Ca4AsS2Cl [I4/mmm]
functional: r²SCAN
hole effective mass in the ab plane: 0.60 m_e
m_h* along c: 1.0 m_e

CdB12H12 [Cc]
functional: r2SCAN+rVV10
effective mass of holes in the [101] direction: 1.3 m_e
hole eff. mass (b direction): 1.6 m_e
m_h* at 27° from [10−1]: 6.9 m_e

Mn3CeRa4O12 [R-3m]
functional: r2SCAN+U
hole effective mass in the ab plane: 3.7 m_e
m_h* along c: 9.1 m_e

LaAsO3 [P2_1/c]
functional: r²SCAN
hole effective mass m_h* at 11° from [100]: 0.91 m_e
hole eff. mass (b direction): 14 m_e
hole effective mass at 11° from the c* axis: 15 m_e

C9H9BrN2O4 [P-1]
functional: r2SCAN+rVV10
hole effective mass at 25° from the a* axis: 9.4 m_e
m_h* at 9° from [011]: 18 m_e
m_h* at 16° from [1−11]: 37 m_e

ordered Ba0.2Sr0.8S [Immm]
functional: r2SCAN+rVV10
hole eff. mass (b direction): 0.61 m_e
m_h* along c: 1.2 m_e
hole eff. mass (a direction): 1.2 m_e

arsenopyrite-type FeAsSe
functional: r²SCAN
hole effective mass m_h* at 5° from [100]: 1.9 m_e
hole eff. mass (b direction): 2.6 m_e
hole effective mass at 5° from the c* axis: 5.1 m_e

Cr2LiSbO6 [R3]
functional: r2SCAN+U
hole effective mass in the ab plane: 11 m_e
m_h* along c: 4.5 m_e